## LaNb2Al4 (space group I4/mmm)
DFT-r2SCAN results
compression modulus: 105 GPa

## TbPdGa2 (space group Cmcm)
DFT-r2SCAN results
compression modulus: 108 GPa

## Fe$_8$Co$_2$Ga (space group C2/m, monoclinic)
DFT-r2SCAN results
compression modulus: 174 GPa

## Zr$_3$Cr$_2$Ga$_6$ (space group Pmmn, orthorhombic)
DFT-PBEsol results
compression modulus: 128 GPa

## Sr$_2$Pd$_4$GaSn$_3$ (space group P$\bar{4}$m2, tetragonal)
DFT-r2SCAN results
compression modulus: 82 GPa

## LaGe$_5$ (space group Immm, orthorhombic)
DFT-r2SCAN results
compression modulus: 74 GPa

## Pm$_3$Er (space group P6$_3$/mmc, hexagonal)
DFT-PBEsol results
compression modulus: 39 GPa

## Co(VO)$_2$(PO$_4$)$_2$ (space group P2$_1$/c, monoclinic)
r2SCAN+U results
compression modulus: 95 GPa

## Sc$_2$PdPtGa$_4$ (space group Amm2, orthorhombic)
DFT-r2SCAN results
compression modulus: 124 GPa

## PdAu$_6$Zn$_5$ (space group Cmmm, orthorhombic)
DFT-r2SCAN results
compression modulus: 130 GPa

## TbAuSn (space group P6$_3$mc, hexagonal)
DFT-r2SCAN results
compression modulus: 87 GPa

## PtPdAg$_4$ (space group Pmmm, orthorhombic)
SevenNet-0 (machine-learned potential) results
compression modulus: 114 GPa

## Mn$_6$Co$_5$Ga (space group Cmmm, orthorhombic)
DFT-r2SCAN results
compression modulus: 152 GPa

## Zr$_2$WNi (space group P4/mmm, tetragonal)
DFT-HSE06 results
compression modulus: 152 GPa

## WPt$_5$Cu$_4$ (space group P4/mmm, tetragonal)
DFT-r2SCAN results
compression modulus: 227 GPa

## MnIr$_4$Ge$_6$ (space group I$\bar{4}$2m, tetragonal)
DFT-r2SCAN results
remark: not the ground state
compression modulus: 169 GPa

## V$_7$WO$_{16}$ (space group Cm, monoclinic)
r2SCAN+U results
compression modulus: 223 GPa

## Ti$_7$Si$_4$N$_{13}$ (space group R$\bar{3}$m, rhombohedral)
DFT-r2SCAN results
compression modulus: 122 GPa

## HfTiMnPd (space group P4mm)
DFT-PBEsol results
compression modulus: 178 GPa

## KNb$_3$Cl$_8$ (space group P3m1, trigonal)
r2SCAN+rVV10 results
compression modulus: 28 GPa

## CaLuMn4Si4 (space group P4/mmm)
DFT-r2SCAN results
compression modulus: 85 GPa

## Mg$_4$S$_5$O$_3$ (space group R3, rhombohedral)
MACE-MPA-0+D3(BJ) (machine-learned potential) results
compression modulus: 77 GPa

## MgInCr$_4$Se$_8$ (space group F$\bar{4}$3m, cubic)
DFT-r2SCAN results
compression modulus: 66 GPa

## potassium-intercalated graphite (KC$_8$)
DFT-r2SCAN results
compression modulus: 111 GPa

## Cs4Sn2Br3Cl9 (space group Amm2)
DFT-r2SCAN results
compression modulus: 11 GPa

## MgPd2Cu (space group I4/mmm)
DFT-r2SCAN results
compression modulus: 136 GPa

## Rb$_2$NaAsF$_6$ (space group Fm$\bar{3}$m, cubic)
DFT-r2SCAN results
compression modulus: 44 GPa

## LaPtAuAl$_2$ (space group P4/nmm, tetragonal)
DFT-r2SCAN results
compression modulus: 114 GPa

## NaLiNb2O4 (space group P-6m2), 2 + 2 superlattice
DFT-PBEsol results
compression modulus: 162 GPa

## CsCl-type cesium iodide (space group Pm$\bar{3}$m, cubic)
vdW-DF-cx results
compression modulus: 13 GPa
lab value: bulk modulus 12.6 GPa (adiabatic)

## La$_8$GeSb$_5$ (space group I$\bar{4}$, tetragonal)
r2SCAN+rVV10 results
compression modulus: 58 GPa

## HfZrFeCo (space group F$\bar{4}$3m, cubic)
DFT-r2SCAN results
compression modulus: 145 GPa